| compound | symmetry | system | theory | remark | surface energy σ [J/m2] |
|---|---|---|---|---|---|
| Co2PdNb4S12(40-3) surface | C2/m, #12 | treated as non-magnetic | r2SCAN | - | 0.12 |
| Cs2MnBr4(100) surface | Pnma, #62 | Cs-terminated, with Br and Cs beneath | r2SCAN+U+rVV10 | - | 0.25 |
| Nb3Ir(111) surface | Pm-3n, #223 | - | r2SCAN | - | 2.86 |
| NbPtAl(110) surface | Cmcm, #63 | - | r2SCAN | - | 1.99 |
| Y5Bi4Se | I4/m | (110) surface, 20.6 Å film | r2SCAN+SOC | doubtful: it includes the strain energy of another functional's geometry | 0.83 |
| Heusler Rh2MnGe(211) surface | - | - | r2SCAN | - | 1.77 |
| GaAl3As4 | P-43m | (100) surface | r2SCAN | - | 1.22 |
| Pt2Si3(20-21) surface | P6_3/mmc, #194 | - | PBEsol | - | 1.31 |